Task: estimate the r2SCAN meta-GGA result for Sc4Al2O9 in P-3c1, trigonal.
Answer: unit cell volume (Z = 2) 316.8 Å³